DFT results

* Ba2Pt4AuSn3 [P-4m2]: r2SCAN E_f -0.8 eV atom⁻¹
* Li2ZnGeS4 [Aem2]: SevenNet-l3i5+D3(BJ) (machine-learned potential) E_f -1.0 eV atom⁻¹
* Ga4AlAs2Sb3 [Imm2]: r²SCAN-L (remark: doubtful: it includes the strain energy of another functional's geometry) E_f -0.3 eV atom⁻¹
* KNbS2 [P-6m2]: PBEsol E_f -1.3 eV atom⁻¹
* HfZrAl2 [Amm2]: PBEsol E_f -0.4 eV atom⁻¹
* Tl2Tm2PaSe6 [C2/m]: r²SCAN+rVV10 E_f -1.6 eV atom⁻¹
* C15 TaCo2: PBEsol E_f -0.3 eV atom⁻¹
* FeRhAu [P4/nmm]: PBEsol E_f 0.1 eV atom⁻¹
* ZrSnS3 [Pnma]: r²SCANh E_f -1.3 eV atom⁻¹
* Ba3Ga4 [Immm]: r2SCAN E_f -0.5 eV atom⁻¹
* Cr6AgSe8 [R-3]: OFR2 (remark: doubtful: it includes the strain energy of another functional's geometry) E_f -0.4 eV atom⁻¹
* Mn5NiCo6 [Cmmm]: PBEsol E_f 0.1 eV atom⁻¹
* BaCeBeSe4 [P2_1/m]: r²SCAN+rVV10 E_f -1.8 eV atom⁻¹
* KNa2TlBr3Cl [Pm]: PBEsol+D3(BJ) (remark: doubtful: it includes the strain energy of another functional's geometry) E_f -1.6 eV atom⁻¹
* Pd(BF4)F [P4/n]: r²SCAN+rVV10 E_f -2.3 eV atom⁻¹
* Mn6PtAl [Pm-3]: LDA (remark: doubtful: it includes the strain energy of another functional's geometry) E_f 0.6 eV atom⁻¹
* Pd43Se6 [Cmm2]: r²SCAN+rVV10 E_f -0.1 eV atom⁻¹
* lead titanate (PbTiO3) [Cc]: r2SCAN E_f -2.5 eV atom⁻¹ [measured: PbTiO3 (distorted CaTiO3 type, P4mm): formation enthalpy -286.5 kcal/mol (298 K)]
* ZnGa2SnAs4 [I-42m]: r²SCAN+rVV10 E_f -0.3 eV atom⁻¹
* HfZrS3 [C2/m]: r2SCAN E_f -1.8 eV atom⁻¹
* Pt9AlSn2 [P4/mmm]: MACE-MPA-0 (machine-learned potential) E_f -0.5 eV atom⁻¹
* K3Pm3ZrS8 [R-3m]: r²SCAN+rVV10 E_f -2.1 eV atom⁻¹
* Nb4Mo3Ir [Pmmm]: LDA (remark: doubtful: it includes the strain energy of another functional's geometry) E_f -0.2 eV atom⁻¹
* CdInAlTe4 [I-4]: WC (remark: doubtful: it includes the strain energy of another functional's geometry) E_f -0.4 eV atom⁻¹
* Mg5SeTe4 [I-4m2]: LDA (remark: doubtful: it includes the strain energy of another functional's geometry) E_f -0.9 eV atom⁻¹
* HfNbMo2N4 [P3m1]: HSE06 (remark: doubtful: it includes the strain energy of another functional's geometry) E_f -0.7 eV atom⁻¹
* Nb4AuC2As [P-6m2]: r2SCAN E_f -0.6 eV atom⁻¹
* Ba2Se3S [P1]: r²SCAN+rVV10 E_f -1.6 eV atom⁻¹
* InGa4AsN3Sb [Cm]: PBEsol E_f -0.1 eV atom⁻¹
* Na3CrRh2Se6 [C2/m]: r2SCAN E_f -0.9 eV atom⁻¹
* LaPdGeN [P4/nmm]: PBEsol E_f -1.0 eV atom⁻¹
* Y2NiTe [R3m]: r²SCAN+rVV10 E_f -0.9 eV atom⁻¹